Computed values

AM05 gives D03 triiron aluminide (remark: without LO-TO splitting) an ω$_{max}$(Γ) of 381 cm^-1. PBEsol predicts that Ca3AlO4F [I4/mcm] (on the lattice of Sr3AlO4F) (remark: without LO-TO splitting) has an ω$_{max}$(Γ) of 684 cm^-1. PET-OMat-S (machine-learned potential) gives Co$_{2}$CrGaO$_{6}$ [R3] (remark: without LO-TO splitting) an ω$_{max}$(Γ) of 655 cm^-1. PBEsol gives Ti$_{3}$Cu$_{4}$Si$_{2}$ [P$\bar{6}$2m] (remark: without LO-TO splitting) an ω$_{max}$(Γ) of 389 cm^-1.